tetragonal Pd5ZnP (112) [P4/mmm]; r²SCAN; vacuum work function: 4.87 eV
monoclinic Pd2Pt4Bi [C2/m]; r²SCAN; NN Pt–Pt separation: 2.70 Å; distance between the nearest palladium and bismuth atoms: 2.79 Å